| Formula | Symmetry | Functional | Heat of formation [eV/atom] |
|---|---|---|---|
| Nb3Ru4Mo | P4/mmm | PET-OMat-S (machine-learned potential) | -0.04 |
| VNi$_5$Cu$_2$ | I4/mmm | r²SCAN | -0.09 |